Task: estimate the DFT-r2SCAN result for tetragonal Nb7Ti [I4/mmm, No. 139].
Answer: shear modulus 19.4 GPa, Young's modulus 55.9 GPa, Poisson ratio 0.44, density 8.09 g/cm³, hydrostatic bulk modulus 165 GPa and universal anisotropy index 4.9